Calculated properties

* H-type La2Si2O7 (P-1), interstitial H: DD-RSH-CAM (+/−) thermodynamic transition level above the valence band edge 5.55 eV, (+/−) thermodynamic transition level below the conduction band edge 2.98 eV
* HfZrO4 (Pc), Mg on Hf's site next to Sr on Hf's site, an ordered alloy: PBE0 (remark: the host may rearrange around Mg_Hf–Sr_Hf(+1)) (+/0) thermodynamic transition level above the valence band edge 1.17 eV
* barium orthotitanate (No. 14), Sm$_{\mathrm{Ba}}$, crystallographic site 4e, x/a = 0.03, y/b = -0.0, z/c = 0.3: r2SCAN with HSE06 band edges (remark: 4f levels left out) (+/0) thermodynamic transition level above the valence band edge 4.58 eV, (+/0) thermodynamic transition level below the conduction band edge 1.16 eV
* monoclinic hafnium oxide (No. 14), O$_{\mathrm{i}}$: DD-RSH-CAM (2+/+) thermodynamic transition level above the valence band edge 1.52 eV, (2+/+) thermodynamic transition level below the conduction band edge 5.34 eV, (+/0) thermodynamic transition level above the valence band edge 1.75 eV, (+/0) thermodynamic transition level below the conduction band edge 5.12 eV, (0/2−) thermodynamic transition level above the valence band edge 3.26 eV, (0/2−) thermodynamic transition level below the conduction band edge 3.61 eV
* orthorhombic ZnSiN2 (Pna21), Si on Zn's site: hybrid DFT (HSE06) (remark: further charges may be stable) (2+/0) thermodynamic transition level above the valence band edge 4.14 eV, (2+/0) thermodynamic transition level below the conduction band edge 0.69 eV
* PbSe2 (Pa-3), N on Se's site: r2SCAN+rVV10 with HSE06 band edges (0/−) thermodynamic transition level above the valence band edge 0.01 eV, (0/−) thermodynamic transition level below the conduction band edge 0.91 eV, (−/2−) thermodynamic transition level above the valence band edge 0.03 eV, (−/2−) thermodynamic transition level below the conduction band edge 0.89 eV, (2−/3−) thermodynamic transition level above the valence band edge 0.06 eV, (2−/3−) thermodynamic transition level below the conduction band edge 0.86 eV
* magnesium sulfide (No. 160), S$_{\mathrm{i}}$: hybrid DFT (HSE06) (2+/+) thermodynamic transition level above the valence band edge 0.70 eV, (2+/+) thermodynamic transition level below the conduction band edge 3.83 eV, (+/0) thermodynamic transition level above the valence band edge 0.79 eV, (+/0) thermodynamic transition level below the conduction band edge 3.74 eV, (0/2−) thermodynamic transition level above the valence band edge 3.26 eV, (0/2−) thermodynamic transition level below the conduction band edge 1.27 eV
* Ba4Nb2TeO12 (R3m), Ba vacancy, site 3a at 0 0 0.15: hybrid DFT (HSE06) (2+/+) thermodynamic transition level above the valence band edge 1.01 eV, (2+/+) thermodynamic transition level below the conduction band edge 3.42 eV
* wurtz-stannite AgCd$_2$GaS$_4$, Mg$_{\mathrm{Ga}}$: r2SCAN with HSE06 band edges (0/−) thermodynamic transition level above the valence band edge 0.58 eV, (0/−) thermodynamic transition level below the conduction band edge 1.64 eV
* 4H-silicon carbide, N$_{\mathrm{C}}$-V$_{\mathrm{Si}}$: hybrid DFT (HSE06) (remark: N_C–v_Si can rearrange into a lower defect) (2−/3−) thermodynamic transition level above the valence band edge 2.70 eV, (2−/3−) thermodynamic transition level below the conduction band edge 0.44 eV
* gallium nitride, F$_{\mathrm{N}}$-Li$_{\mathrm{Ga}}$: hybrid DFT (HSE06) (+/0) thermodynamic transition level above the valence band edge 0.31 eV, (+/0) thermodynamic transition level below the conduction band edge 2.88 eV
* Ba$_3$SnTeS$_4$ (No. 63), V$_{\mathrm{Te}}$: r2SCAN+rVV10 with HSE06 band edges (remark: further charges may be stable) (2+/0) thermodynamic transition level above the valence band edge 0.72 eV, (2+/0) thermodynamic transition level below the conduction band edge 2.04 eV
* ZnBeTe$_2$ (No. 31), Be$_{\mathrm{i}}$: r2SCAN+rVV10 with HSE06 band edges (−/2−) thermodynamic transition level above the valence band edge 2.56 eV, (−/2−) thermodynamic transition level below the conduction band edge 0.06 eV
* monoclinic gallium oxide, C$_{\mathrm{O}}$, crystallographic site 4i, (x, y, z) = (0.5, 0, 0.76): hybrid DFT (HSE06) (remark: further charges may be stable) (4+/3+) thermodynamic transition level above the valence band edge 1.70 eV, (4+/3+) thermodynamic transition level below the conduction band edge 2.50 eV, (3+/2+) thermodynamic transition level above the valence band edge 1.74 eV, (3+/2+) thermodynamic transition level below the conduction band edge 2.47 eV, (2+/0) thermodynamic transition level above the valence band edge 1.96 eV, (2+/0) thermodynamic transition level below the conduction band edge 2.25 eV
* AsS$_2$ (No. 4), H$_{\mathrm{i}}$: hybrid DFT (HSE06) (remark: further charges may be stable) (+/−) thermodynamic transition level above the valence band edge 1.42 eV, (+/−) thermodynamic transition level below the conduction band edge 0.64 eV
* alpha-quartz SiO2 (P3221), N on O's site next to S on O's site: PBE0 (remark: the host may rearrange around N_O–S_O(+3); N_O–S_O(+3) may not be converged; the host may rearrange around N_O–S_O(+2)) (3+/2+) thermodynamic transition level above the valence band edge 0.54 eV
* CuBSeS (No. 9), Mn$_{\mathrm{Cu}}$: hybrid DFT (HSE06) (remark: further charges may be stable) (+/0) thermodynamic transition level above the valence band edge 1.93 eV, (+/0) thermodynamic transition level below the conduction band edge 0.44 eV
* tungsten disulfide (No. 187), V$_{\mathrm{W}}$, 2h (1/3, 2/3, z) site with z = 0.32: hybrid DFT (HSE06) (remark: further charges may be stable) (0/−) thermodynamic transition level above the valence band edge 0.48 eV, (0/−) thermodynamic transition level below the conduction band edge 1.21 eV, (−/2−) thermodynamic transition level above the valence band edge 1.19 eV, (−/2−) thermodynamic transition level below the conduction band edge 0.49 eV
* cristobalite-like GeSe2 (I-42d), N on Se's site: hybrid DFT (HSE06) (remark: further charges may be stable) (+/0) thermodynamic transition level above the valence band edge 0.22 eV, (+/0) thermodynamic transition level below the conduction band edge 2.24 eV, (0/−) thermodynamic transition level above the valence band edge 0.62 eV, (0/−) thermodynamic transition level below the conduction band edge 1.84 eV
* Zn$_2$WO$_4$ (No. 15), Li$_{\mathrm{Zn}}$: r2SCAN with HSE06 band edges (+/−) thermodynamic transition level above the valence band edge 0.90 eV, (+/−) thermodynamic transition level below the conduction band edge 0.97 eV
* ordered Mg$_{0.5}$Cd$_{0.5}$O (No. 166), V$_{\mathrm{O}}$: r2SCAN with HSE06 band edges (remark: further charges may be stable) (2+/+) thermodynamic transition level above the valence band edge 2.07 eV, (2+/+) thermodynamic transition level below the conduction band edge 0.86 eV, (+/0) thermodynamic transition level above the valence band edge 2.29 eV, (+/0) thermodynamic transition level below the conduction band edge 0.64 eV
* pentabismuth heptaoxide nitrate (No. 14), V$_{\mathrm{O}}$, crystallographic site 4e, x/a = 0.48, y/b = 0.74, z/c = 0.72: hybrid DFT (HSE06) (remark: further charges may be stable) (2+/0) thermodynamic transition level above the valence band edge 2.44 eV, (2+/0) thermodynamic transition level below the conduction band edge 1.47 eV
* aluminum vanadate (No. 2), F$_{\mathrm{O}}$, crystallographic site 2i, (x, y, z) = (0.25, 0.8, 0.53): hybrid DFT (HSE06) (remark: further charges may be stable) (+/0) thermodynamic transition level above the valence band edge 2.39 eV, (+/0) thermodynamic transition level below the conduction band edge 2.33 eV
* Sr3Te2S (I4/mmm), F on S's site: r2SCAN+rVV10 with HSE06 band edges (remark: further charges may be stable) (+/0) thermodynamic transition level above the valence band edge 2.21 eV, (+/0) thermodynamic transition level below the conduction band edge 0.29 eV